Crystal; Symmetry; measured; Functional; Result
MgP2H2F10; #2; -; r2SCAN meta-GGA; "density 2.67 g cm⁻³; ΔE vs. competing phases 47 meV atom⁻¹; cohesion energy 4.01 eV per atom"
VLaBN; #129; -; GGA-PBEsol; "density 6.462 g cm⁻³; average nearest-neighbor distance ⟨d_NN⟩ 1.958 Å; lattice parameter a 3.629 Å; unit-cell parameter c 8.377 Å; V-site bond length averaged over the 4 nearest neighbours 2.380 Å"
AlHS2; Pna21; -; r2SCAN meta-GGA; "density 1.97 g cm⁻³; cohesion energy 3.77 eV per atom"
Cd2Hg2YCs; #164; -; r2SCAN meta-GGA; "density 7.31 g cm⁻³; ΔE vs. competing phases 38 meV atom⁻¹; cohesion energy 1.63 eV per atom; D(E_F) 0.54 per eV per atom"
Zr3Hf2Y2O13; #1; -; GGA-PBE; "density 6.94 g cm⁻³; ΔE vs. competing phases 10 meV atom⁻¹; cohesion energy 7.50 eV per atom"
Ru4PrP12; #204; -; GGA-PBE; "density 5.72 g cm⁻³; ΔE vs. competing phases 0 meV atom⁻¹; D(E_F) 0.27 per eV per atom"
Zn2(OH)4·3H2O; #5; -; r2SCAN+rVV10; "density 2.82 g cm⁻³; ΔE vs. competing phases 34 meV atom⁻¹; cohesion energy 3.62 eV per atom"
ordered Sr0.5Ca0.5TiO3; #63; -; r2SCAN meta-GGA; "density 4.59 g cm⁻³; ΔE vs. competing phases 15 meV atom⁻¹; cohesion energy 6.46 eV per atom"
γ′-Co3Ta; -; density 12.25 g/cm³ (α, Cu3Au type, X-ray density, metastable phase, X-ray diffraction); r2SCAN meta-GGA; "density 12.54 g cm⁻³; D(E_F) 0.671 per eV per atom"
CuBa2O2Br; #166; -; r2SCAN+rVV10; "density 4.85 g cm⁻³; ΔE vs. competing phases -6 meV atom⁻¹; cohesion energy 4.90 eV per atom"
TaBaS3; #194; density 5.8 g/cm³ (hexagonal, BaVS3 type); r2SCAN meta-GGA; "density 5.81 g cm⁻³; cohesion energy 5.53 eV per atom; D(E_F) 0.23 per eV per atom"
Ir3Os4Ta; #187; -; r2SCAN meta-GGA; "density 21.79 g cm⁻³; ΔE vs. competing phases 156 meV atom⁻¹; cohesion energy 7.95 eV per atom; D(E_F) 0.56 per eV per atom"